Calculated properties

Task: estimate the r2SCAN result for BaMnIrP2 (I-4m2).
Answer: formation energy -0.96 eV per atom

Q: What does r2SCAN give for a random mixed crystal of TiCu0.5Ni0.5Si (Pnma)?
A: The formation energy is -0.71 eV per atom.

Q: What does r2SCAN+U give for CsBaMoF6 (Imma)?
A: The formation energy is -3.33 eV per atom.

Task: estimate the r2SCAN result for CoNi2Ir (Pmm2).
Answer: formation energy 0.02 eV per atom

Task: estimate the r2SCAN+rVV10 result for C16H16N2O3S (P-1).
Answer: formation energy -0.17 eV per atom

Task: estimate the r2SCAN result for Ti(IO3)4 (P-1).
Answer: formation energy -0.78 eV per atom

Task: estimate the rVV10 result for LaTe3 (Cmcm).
Answer: formation energy -1.05 eV per atom

Task: estimate the PET-OMat-S+D3(BJ) (machine-learned potential) result for Sn3PtS4Se2Te2 (P1).
Answer: formation energy -0.38 eV per atom

Task: estimate the r2SCAN result for Sc2PdGa (Pmma).
Answer: formation energy -0.79 eV per atom

Q: What does r2SCAN give for LaY12Co6 (Im-3)?
A: The formation energy is 0.00 eV per atom.

Task: estimate the vdW-DF-C09 result for Zr4ZnIn (C2/m) (remark: doubtful: it includes the strain energy of another functional's geometry).
Answer: formation energy -0.19 eV per atom

Q: What does r2SCAN give for MoRuSi (Pnma)?
A: The formation energy is -0.40 eV per atom.

Q: What does HSE06 give for HgCu4 (I4/m)?
A: The formation energy is 0.04 eV per atom.

Q: What does r2SCAN+rVV10 give for C11H10Br2O2 (P-1)?
A: The formation energy is -0.19 eV per atom.

Q: What does r2SCAN+D3(BJ)-ATM give for MgZrGa6 (C2/m) (C2/m order) (remark: doubtful: it includes the strain energy of another functional's geometry)?
A: The formation energy is -0.26 eV per atom.

Task: estimate the r2SCAN result for Ta2Ru6AlZn3 (I4mm).
Answer: formation energy -0.35 eV per atom

Q: What does r2SCAN+rVV10 give for Zr6CrSb2 (P-62m)?
A: The formation energy is -0.48 eV per atom.

Task: estimate the r2SCAN result for Y2Sc3S6 (C2/m).
Answer: formation energy -2.27 eV per atom

Task: estimate the BEEF-vdW, with its ensemble's spread result for A15 Ti3Au.
Answer: formation energy -0.30 eV per atom

Q: What does r2SCAN give for Sc2Mg3Ag4 (P-3m1)?
A: The formation energy is -0.21 eV per atom.

Task: estimate the revPBE+D3 result for perovskite lanthanum rhodium oxide.
Answer: formation energy -2.08 eV per atom

Q: What does r2SCAN give for ThCu2 (P6/mmm)?
A: The formation energy is -0.18 eV per atom.

Task: estimate the r2SCAN result for CsRbAgBi (Amm2).
Answer: formation energy -0.41 eV per atom

Task: estimate the r2SCAN result for Sm2CrCo3Si4 (P-4m2).
Answer: formation energy -0.66 eV per atom